When neutral antisite As on the P sublattice (As<sub>P</sub>) (site 2 of 3) in InGa<sub>6</sub>P<sub>3</sub>As<sub>4</sub> (space group R3m, no. 160) (42 atoms per supercell, pure elements as reference) is calculated with SOGGA11 (remark: doubtful: it includes the strain energy of another functional's geometry), the ΔE<sub>f</sub> is 0.29 eV.